rhombohedral KZnN3O6 (space group R3)
functional: PBEsol
volume of the conventional unit cell (hexagonal axes): 397.9 Å³
number of atoms in the cell: 33
volume per atom: 12.06 Å³

Tl3Ag2BiTe4 (space group C2/m)
functional: r2SCAN+rVV10
unit cell volume (20 atoms): 622.6 Å³

rhombohedral ScTiN2 (space group R-3m)
functional: r2SCAN
unit-cell volume (hexagonal axes): 123.6 Å³
number of atoms in the cell: 12

monoclinic PbBiTe3 (space group P21/m)
functional: r2SCAN+rVV10
unit cell volume: 344.5 Å³
number of atoms in the cell: 10

SrNiGa3 (space group Cmcm)
functional: r2SCAN
unit-cell volume (20 atoms): 378.6 Å³

orthorhombic ZrTiGe2 (space group Amm2)
functional: LDA
unit cell volume (8 atoms): 134.0 Å³

tetragonal ScPb2BiO6 (space group P4/mmm)
functional: LDA
unit cell volume (10 atoms): 138.5 Å³
volume per atom: 13.85 Å³

SbSI (space group Pmmn)
functional: r2SCAN+D4
cell volume V: 201.2 Å³
number of atoms in the cell: 6

tetragonal TiW4 (space group I4/m)
functional: r2SCAN
cell volume V: 158.4 Å³
number of formula units Z: 2

hexagonal thallium(I) orthoborate (space group P63/m)
functional: r2SCAN
unit cell volume (14 atoms): 281.1 Å³

rhombohedral AuIn2Cu2Sb (space group R-3m)
functional: PBEsol
cell volume V (hexagonal axes): 352.4 Å³
number of atoms in the cell: 18

Ba2AuAs (space group Fm-3m)
functional: r2SCAN
unit cell volume: 508.5 Å³
number of formula units Z: 4

Ca8Pd3Au (space group P422)
functional: r2SCAN+D3(BJ)-ATM
unit cell volume: 330.4 Å³
number of formula units Z: 1

tetragonal TiNi2Zn (space group P4/mmm)
functional: HSEsol
cell volume: 48.90 Å³
number of formula units Z: 1

orthorhombic SrYScTe4 (space group Pnma)
functional: HSE06
cell volume V: 913.9 Å³
number of formula units Z: 4

chalcopyrite silver aluminum selenide (space group I-42d)
functional: PET-OMAD-S (machine-learned potential)
volume of the unit cell: 385.2 Å³
number of atoms in the cell: 16
volume per atom: 24.07 Å³

monoclinic AsTeBr (space group C2/m)
functional: r2SCAN+rVV10
cell volume V (12 atoms): 343.1 Å³
volume per atom: 28.59 Å³

Cs2TaOBr5 (space group I4mm)
functional: r2SCAN
unit cell volume: 628.3 Å³
number of atoms in the cell: 18

NaSrAs (space group F-43m)
functional: r2SCAN
volume of the unit cell (Z = 4): 372.9 Å³

orthorhombic NbW (space group Cmmm)
functional: r2SCAN
volume of the conventional unit cell (Z = 2): 67.07 Å³
volume per atom: 16.77 Å³

Zn4Mg2Se4TeS (space group Cm)
functional: PBEsol
unit cell volume (Z = 2): 574.7 Å³

LiLaNCl (space group R3m)
functional: PET-OMAD-S+D3(BJ) (machine-learned potential)
unit-cell volume (hexagonal axes): 228.7 Å³
number of atoms in the cell: 12

polar orthorhombic zirconia
functional: SevenNet-l3i5+D3(BJ) (machine-learned potential)
unit cell volume (12 atoms): 139.2 Å³

hexagonal BaSnGe3O9 (space group P-6c2)
functional: r2SCAN
unit-cell volume: 428.1 Å³
number of formula units Z: 2

CsCl-type RhIn (space group Pm-3m)
functional: r2SCAN
volume of the unit cell: 33.06 Å³
number of formula units Z: 1
volume per atom: 16.53 Å³

BaCaPt3Cu (space group R3m)
functional: r2SCAN+SOC
unit cell volume (hexagonal axes, Z = 3): 349.8 Å³
volume per atom: 19.43 Å³

tetragonal CuAg8 (space group I4/mmm)
functional: EAM (force field)
cell volume V: 299.1 Å³
number of atoms in the cell: 18

cubic cesium silver antimony bromide
functional: PBEsol
conventional cell volume (Z = 4): 1359 Å³
volume per atom: 33.97 Å³

Sc2CoSi2 (space group P4/mbm)
functional: MACE-MPA-0 (machine-learned potential)
volume of the unit cell: 158.4 Å³
number of formula units Z: 2

CsCl-type MgY
functional: WC
volume of the conventional unit cell: 53.00 Å³
number of atoms in the cell: 2

CuAgIn4As2Te4 (space group C222)
functional: PBEsol
remark: doubtful: it relaxed to a cell whose proportions differ from the given one's by over 8%
volume of the conventional unit cell (Z = 2): 725.8 Å³

tetragonal Na4Cu2Se3 (space group I4/mmm)
functional: HSE06
cell volume: 399.2 Å³
number of atoms in the cell: 18